* BeGaAsI in I4̄m2: HSE06+D3 calculated band gap Eg 0.75 eV
* Ca₂MgTl₃ in P3̄m1, wavelength: 555, thickness: 10: DFT (PBEsol) smallest principal value of ħω_p 6.50 eV, principal plasma energy ratio ħω_p,mid/ħω_p,max 0.95, spectral reflectance at 555 nm 64 %, localised surface plasmon Q factor (−ε1/ε2) for 555 nm light 0.94, CIE 1976 lightness (L*) 84, a* 5